Formula	Space group	Case	Theory	Remark	Result
Al₂Ca₃Si₂	Immm	electrons in the conduction band	HSE06 with spin–orbit coupling	-	Seebeck coefficient at 600 K and a carrier concentration of 1e+18 cm⁻³ -1 μV K⁻¹; Seebeck coefficient at 600 K and a carrier concentration of 1e+20 cm⁻³ 0 μV K⁻¹; Seebeck coefficient at 600 K and a carrier concentration of 1e+21 cm⁻³ 2 μV K⁻¹
AuPdAgF₆	P4₂nm	electrons in the conduction band	HSE06 with spin–orbit coupling	-	Seebeck coefficient at 600 K and a carrier concentration of 1e+18 cm⁻³ -696 μV K⁻¹; Seebeck coefficient at 600 K and a carrier concentration of 1e+19 cm⁻³ -498 μV K⁻¹; Seebeck coefficient at 600 K and a carrier concentration of 1e+20 cm⁻³ -304 μV K⁻¹; Seebeck coefficient at 600 K and a carrier concentration of 1e+21 cm⁻³ -130 μV K⁻¹
rutile zinc difluoride	-	hole carriers	r2SCAN with spin–orbit coupling	-	Seebeck coefficient at 600 K and a carrier concentration of 1e+18 cm⁻³ 890 μV K⁻¹; Seebeck coefficient at 600 K and a carrier concentration of 1e+19 cm⁻³ 692 μV K⁻¹; Seebeck coefficient at 600 K and a carrier concentration of 1e+20 cm⁻³ 494 μV K⁻¹; Seebeck coefficient at 600 K and a carrier concentration of 1e+21 cm⁻³ 297 μV K⁻¹
SnPb₃Te₄	P4/mmm	hole carriers	r2SCAN with spin–orbit coupling	The undoped crystal's own electrons and holes change the coefficient by 10 μV/K or more up to 10¹⁹ per cm³ at 300 K, up to 10¹⁹ at 600 K and up to 10²⁰ at 900 K, and the second set's often at heavier doping and lower temperature too. Those values, of which some even have their sign reversed, hang on the gap, and on giving electrons and holes the same relaxation time. r2SCAN usually makes a gap too narrow. HSE06 gives these bands a gap of 0.06 eV	Seebeck coefficient at 600 K and a carrier concentration of 1e+18 cm⁻³ -3 μV K⁻¹; Seebeck coefficient at 600 K and a carrier concentration of 1e+19 cm⁻³ 73 μV K⁻¹; Seebeck coefficient at 600 K and a carrier concentration of 1e+20 cm⁻³ 173 μV K⁻¹; Seebeck coefficient at 600 K and a carrier concentration of 1e+21 cm⁻³ 72 μV K⁻¹
Ge₃TeSe₂	P2₁/m	hole carriers	r2SCAN with spin–orbit coupling	The undoped crystal's own electrons and holes change the coefficient by 10 μV/K or more up to 10¹⁸ per cm³ at 300 K, up to 10¹⁹ at 600 K and up to 10²⁰ at 900 K, and the second set's often at heavier doping and lower temperature too. Those values, of which some even have their sign reversed, hang on the gap, and on giving electrons and holes the same relaxation time. r2SCAN usually makes a gap too narrow. HSE06 gives these bands a gap of 0.42 eV	Seebeck coefficient at 600 K and a carrier concentration of 1e+18 cm⁻³ -113 μV K⁻¹; Seebeck coefficient at 600 K and a carrier concentration of 1e+19 cm⁻³ 136 μV K⁻¹; Seebeck coefficient at 600 K and a carrier concentration of 1e+20 cm⁻³ 157 μV K⁻¹; Seebeck coefficient at 600 K and a carrier concentration of 1e+21 cm⁻³ 38 μV K⁻¹
C₁₄H₂₆N₂O₁₂Zn	P1̄	hole carriers	r2SCAN with spin–orbit coupling	The holes are so heavy that they may hop rather than move in bands, which the calculation assumes	Seebeck coefficient at 600 K and a carrier concentration of 1e+18 cm⁻³ 711 μV K⁻¹; Seebeck coefficient at 600 K and a carrier concentration of 1e+19 cm⁻³ 512 μV K⁻¹; Seebeck coefficient at 600 K and a carrier concentration of 1e+20 cm⁻³ 312 μV K⁻¹; Seebeck coefficient at 600 K and a carrier concentration of 1e+21 cm⁻³ 98 μV K⁻¹
bismuth(III) telluride (Bi₂Te₃)	C2/m	hole carriers	HSE06 with spin–orbit coupling	-	Seebeck coefficient at 600 K and a carrier concentration of 1e+18 cm⁻³ -40 μV K⁻¹; Seebeck coefficient at 600 K and a carrier concentration of 1e+19 cm⁻³ 82 μV K⁻¹; Seebeck coefficient at 600 K and a carrier concentration of 1e+20 cm⁻³ 194 μV K⁻¹; Seebeck coefficient at 600 K and a carrier concentration of 1e+21 cm⁻³ 71 μV K⁻¹
Na₄TeO₅	P1̄	electrons in the conduction band	HSE06 with spin–orbit coupling	-	Seebeck coefficient at 600 K and a carrier concentration of 1e+18 cm⁻³ -482 μV K⁻¹; Seebeck coefficient at 600 K and a carrier concentration of 1e+19 cm⁻³ -287 μV K⁻¹; Seebeck coefficient at 600 K and a carrier concentration of 1e+20 cm⁻³ -116 μV K⁻¹